{"formula": "Pa3Fe2", "sg": "R-3", "xc": "r2SCAN meta-GGA", "density [g/cm³]": 14.12, "cohesive energy [eV/atom]": 5.64, "states at Fermi level [per eV per atom]": 1.122}
{"formula": "UMnSbN", "sg": "P4/nmm", "xc": "r2SCAN meta-GGA", "density [g/cm³]": 9.10, "energy above competing phases [meV/atom]": 11, "cohesive energy [eV/atom]": 4.99, "states at Fermi level [per eV per atom]": 0.35}
{"formula": "chalcopyrite CuAlS₂", "lab value": "density = 3.47 g/cm³ (chalcopyrite)", "xc": "r2SCAN meta-GGA", "density [g/cm³]": 3.50, "energy above competing phases [meV/atom]": -62, "cohesive energy [eV/atom]": 4.32}
{"formula": "titanium niobium bromide TiNb₂Br₆", "sg": "P1̄, no. 2", "xc": "r2SCAN+D4", "density [g/cm³]": 5.03, "energy above competing phases [meV/atom]": 27}
{"formula": "IrBe2", "sg": "I4/mmm", "xc": "DFT (PBE)", "density [g/cm³]": 11.44, "cohesive energy [eV/atom]": 5.46, "states at Fermi level [per eV per atom]": 0.20}
{"formula": "double perovskite Ba₂FeMoO₆", "sg": "Fm3̄m, no. 225", "xc": "r2SCAN+U", "density [g/cm³]": 6.44, "energy above competing phases [meV/atom]": -5}
{"formula": "Cu₃PS₄", "sg": "P6₃mc, no. 186", "xc": "r2SCAN+rVV10", "density [g/cm³]": 4.29, "energy above competing phases [meV/atom]": 17, "cohesive energy [eV/atom]": 3.89}
{"formula": "Heusler LaCu₂In", "xc": "DFT (PBE)", "density [g/cm³]": 7.69, "energy above competing phases [meV/atom]": 45, "cohesive energy [eV/atom]": 3.68, "states at Fermi level [per eV per atom]": 0.40}
{"formula": "yttrium aluminum boride YAl₃B₂", "sg": "P6/mmm, no. 191", "xc": "DFT (PBEsol)", "density [g/cm³]": 3.86, "states at Fermi level [per eV per atom]": 0.39}
{"formula": "Li4PbS4", "sg": "I-42m", "xc": "r2SCAN+rVV10", "density [g/cm³]": 3.09, "energy above competing phases [meV/atom]": 232, "cohesive energy [eV/atom]": 3.36}
{"formula": "TiGeSb", "sg": "Pnma, no. 62", "xc": "r2SCAN meta-GGA", "density [g/cm³]": 7.06, "energy above competing phases [meV/atom]": 43, "cohesive energy [eV/atom]": 4.10, "states at Fermi level [per eV per atom]": 0.52}
{"formula": "strontium magnesium rhenium oxide Sr₂MgReO₆", "sg": "I4/m, no. 87", "xc": "DFT (PBE)", "density [g/cm³]": 6.36, "energy above competing phases [meV/atom]": -23, "cohesive energy [eV/atom]": 5.60, "states at Fermi level [per eV per atom]": 0.39}
{"formula": "α-Fe₂O₃", "lab value": "density = 5.3 g/cm³ (haematite, specific gravity)", "xc": "r2SCAN+U", "density [g/cm³]": 5.23, "energy above competing phases [meV/atom]": -71}
{"formula": "vanadium oxide VO₂", "sg": "P6₃/m, no. 176", "lab value": "VO2 (monoclinic, P21/c): density = 4.65 g/cm³ (X-ray density)", "xc": "r2SCAN+U", "density [g/cm³]": 2.27}
{"formula": "Hf₂Nb₃BC₄", "sg": "Cmcm, no. 63", "xc": "r2SCAN meta-GGA", "density [g/cm³]": 9.77, "energy above competing phases [meV/atom]": 24, "cohesive energy [eV/atom]": 7.72, "states at Fermi level [per eV per atom]": 0.44}
{"formula": "SrSn₃ intermetallic", "sg": "Pm3̄m, no. 221", "xc": "r2SCAN meta-GGA", "density [g/cm³]": 6.47, "cohesive energy [eV/atom]": 3.27, "states at Fermi level [per eV per atom]": 0.246}
{"formula": "Li3Fe2PdF12", "sg": "I41md", "xc": "r2SCAN+U", "density [g/cm³]": 3.88, "energy above competing phases [meV/atom]": 18}
{"formula": "cesium magnesium arsenide CsMgAs", "sg": "P4/nmm, no. 129", "xc": "DFT (PBE)", "density [g/cm³]": 3.97, "energy above competing phases [meV/atom]": -131, "cohesive energy [eV/atom]": 2.39}
{"formula": "He₂NiO₂", "sg": "R3̄m, no. 166", "xc": "r2SCAN+rVV10", "density [g/cm³]": 2.60, "energy above competing phases [meV/atom]": 22, "cohesive energy [eV/atom]": 2.67}
{"formula": "calcium scandium iron silicide Ca₂ScFe₂Si₃", "sg": "Cmcm, no. 63", "xc": "r2SCAN meta-GGA", "density [g/cm³]": 3.53, "energy above competing phases [meV/atom]": 137, "cohesive energy [eV/atom]": 4.36, "states at Fermi level [per eV per atom]": 0.42}
{"formula": "ordered Hf₀.₅Zr₀.₅Co", "sg": "Fm3̄m, no. 225", "xc": "DFT (PBEsol)", "density [g/cm³]": 10.57, "states at Fermi level [per eV per atom]": 1.06}
{"formula": "ThIrGa intermetallic", "sg": "P6̄2m, no. 189", "xc": "r2SCAN meta-GGA", "density [g/cm³]": 13.31, "cohesive energy [eV/atom]": 6.29, "states at Fermi level [per eV per atom]": 0.57}
{"formula": "Rb2PaF6", "sg": "P-31m", "xc": "r2SCAN meta-GGA", "density [g/cm³]": 4.28, "energy above competing phases [meV/atom]": 50, "cohesive energy [eV/atom]": 5.11}
{"formula": "SrIn2As2", "sg": "R-3m", "xc": "DFT (PBE)", "density [g/cm³]": 5.28, "energy above competing phases [meV/atom]": -40, "cohesive energy [eV/atom]": 3.06, "states at Fermi level [per eV per atom]": 0.004}
{"formula": "KRh2P2", "sg": "I4/mmm", "xc": "DFT (PBE)", "density [g/cm³]": 4.98, "energy above competing phases [meV/atom]": -124, "cohesive energy [eV/atom]": 4.62, "states at Fermi level [per eV per atom]": 0.30}
{"formula": "BiMn₄O₃(SeO₃)₃", "sg": "P1, no. 1", "xc": "r2SCAN meta-GGA", "density [g/cm³]": 5.78, "energy above competing phases [meV/atom]": 186, "cohesive energy [eV/atom]": 4.20}
{"formula": "KSr3SbTe5", "sg": "R3m", "case": "no spin", "xc": "r2SCAN+rVV10", "density [g/cm³]": 4.75, "cohesive energy [eV/atom]": 3.54, "states at Fermi level [per eV per atom]": 0.263}
{"formula": "(Se₂S₆)(I₂)", "sg": "Cm, no. 8", "xc": "r2SCAN+rVV10", "density [g/cm³]": 3.07, "energy above competing phases [meV/atom]": 47, "cohesive energy [eV/atom]": 2.63}
{"formula": "lithium indium aluminum sulfide Li₂InAlS₄", "sg": "Pc, no. 7", "xc": "r2SCAN+rVV10", "density [g/cm³]": 2.80, "energy above competing phases [meV/atom]": -1, "cohesive energy [eV/atom]": 4.04}
{"formula": "zinc beryllium sulfide ZnBeS₂", "sg": "Pna2₁, no. 33", "xc": "DFT (PBE)", "density [g/cm³]": 3.36, "energy above competing phases [meV/atom]": 16, "cohesive energy [eV/atom]": 3.67}
{"formula": "strontium iron oxide SrFe₂O₄", "sg": "Pmna, no. 53", "xc": "r2SCAN+U", "density [g/cm³]": 4.40, "energy above competing phases [meV/atom]": 95}
{"formula": "hafnium zirconium aluminum nitride HfZrAlN₃", "sg": "I4mm, no. 107", "xc": "DFT (PBEsol)", "density [g/cm³]": 8.727, "mean distance to the nearest neighbour [Å]": 2.107, "lattice constant a [Å]": 3.119, "lattice constant c [Å]": 13.25, "mean distance from the Al site to its 6 nearest neighbours [Å]": 2.140}